[the RPA on formation and cohesion (on r²SCAN's orbitals)] ZrCoP (Pnma) (remark: from hcp Zr and ferromagnetic hcp Co): formation energy E_f at the RPA level = -1.18 eV per atom